Computed values

formula & space group & method & remark & net magnetic moment per formula unit [μB] \\
\hline
orthorhombic TaSCl3 & Immm & DFT (PBE) & - & 0.00 \\
RbLu2OF5 & I-4m2 & DFT (r2SCAN) & - & 0.00 \\
trigonal PbSb2O6 & P-31m & HSE06+D3 & - & 0.00 \\
monoclinic In3Cr2NiO6 & C2/m & DFT (r2SCAN) & not the ground state & 7.07 \\